r2SCAN+rVV10 run on cubic Fr₂CuAmCl₆ (space group Fm3̄m) finished: total magnetic moment per atom = 0.60 μB/atom
r²SCAN run on hexagonal Ba₄SrIn₆ (space group P6̄m2) finished: B0 = 29 GPa
r2SCAN+rVV10 run on BaS₃(101) (P4̄2₁m) covered by Mg₂Si(111) (Fm3̄m) finished: work of interfacial separation = 0.990 J m⁻², shortest interatomic distance across the interface = 2.23 Å, interface dipole = -0.146 eV
r2SCAN+U run on CsNiFeF6 (space group Imma) finished: Ni local moment = -1.73 μB, Fe local moment = 4.07 μB
r2SCAN+U+rVV10 run on tetragonal CuMoTeO₆ (space group P4̄2₁m) finished: magnitude of e²qQ/h at the Mo site = 4.10 MHz, highest pure quadrupole resonance frequency of molybdenum = 1.09 MHz, Vzz at the Te nucleus = -47.6 ×10²¹ V/m², EFG asymmetry parameter η at the Te site = 0.50
r2SCAN shifted to the HSE06 gap run on cubic Eu₂Ti₂O₇ (space group Fd3̄m) finished: photon energy at which the direct absorption coefficient reaches 10 μm⁻¹ = 3.40 eV, direct absorption coefficient at 589 nm = 0.00 per μm, theoretical maximum power conversion efficiency of a 0.5 μm thick solar cell from direct absorption = 2.1 %
r²SCAN run on NdTbO2(CN2) (space group P3m1) finished: n-type DOS effective mass = 0.86 m_e, conduction-band effective DOS at 300 K = 2e+19 cm⁻³, energy separation to the next conduction band = 1.06 eV, hole effective mass mh* = 3.0 m_e, density-of-states mass md* for holes = 7.6 m_e, effective valence band density of states (300 K) = 5.3e+20 cm⁻³
r2SCAN+rVV10 shifted to the HSE06 gap run on C4H6O6 (space group P-1) finished: refractive index for 589 nm light polarised at an angle of 38° to the a-axis = 1.54, index of refraction at 589 nm for light polarized 41° from the c-axis = 1.66, refractive index n at 43° from [010] (λ = 589 nm) = 1.67
r2SCAN+rVV10 run on tetragonal Na₂TlGaSe₄ (space group I4̄2m) finished: Vzz at the Na nucleus = -0.43 ×10²¹ V/m², EFG asymmetry parameter η at the Na site = 0.33, magnitude of e²qQ/h at the Na site = 1.09 MHz, highest pure quadrupole resonance frequency of sodium = 0.552 MHz, Vzz at the Tl nucleus = -12.4 ×10²¹ V/m², EFG asymmetry parameter η at the Tl site = 0.00
r²SCAN run on tetragonal PtInSb (space group P4/nmm) finished: number of electrons in occupied 5d states per Pt atom = 9.0, occupied Pt 5d band centre relative to EF = -3.87 eV, number of electrons in occupied 5s states per In atom = 1.1, occupied In 5s band centre relative to EF = -6.15 eV, number of electrons in occupied 5p states per In atom = 2.0, occupied In 5p band centre relative to EF = -3.83 eV
HSE run on beta-PbO2 (space group P42/mnm) finished: computed band gap = 0.27 eV [observed: optical gap = 1.7 eV (β)]
GGA-PBEsol run on tetragonal Mg₅S₄Te (space group I4̄m2), +2.25% biaxial strain in the (001) plane, other dimensions held finished: energy relative to the unstrained structure = 8.419 meV atom⁻¹, average in-plane stress (σxx + σyy)/2 (tensile > 0) = 2.347 GPa